Calculated properties

Q: What does r²SCAN give for RbCs3Br3I (space group Amm2)?
A: The conduction-band effective mass is 0.38 m₀.

Q: What does r²SCAN give for intermetallic ZrCoPt2 (space group P4/mmm) (remark: metallic, and in good metals electrons carry most of the heat)?
A: The B/G is 1.93, the longitudinal sound velocity v_L is 4.91 km/s, the transverse speed of sound is 2.72 km/s, the mean acoustic wave velocity is 3.03 km/s, the Debye temperature θ_D is 363 K and the minimum lattice thermal conductivity is 0.93 W m⁻¹ K⁻¹.

Task: estimate the r²SCAN result for intermetallic Rh3Cu7 (space group Cm) (remark: doubtful: it includes the strain energy of another functional's geometry).
Answer: ΔH_f 0.05 eV per atom

Q: What does HSE06 give for CdSn4S3Se2 (space group I4mm)?
A: The cell volume per atom is 25.6 Å³ per atom.